First-principles data

Compound	Space group	Method	Result
Mo₃B₂ (molybdenum boride)	P4/mbm	r2SCAN	total magnetic moment per formula unit 0.00 μB
Mn₃Sn₂ intermetallic	Pnma	r2SCAN	net moment per formula unit 9.40 μB